First-principles data

Task: estimate the r²SCAN result for a dilute Bi solute in cubic Laves phase TiCo<sub>2</sub> (remark: it replaces Ti).
Answer: heat of solution at saturation 1.06 eV and change of volume 7.0 Å³ per solute atom